Computed values

Ca2FeCoB2 (P-4m2)
functional: r2SCAN+SOC
magnetic anisotropy constant: -0.15 MJ/m³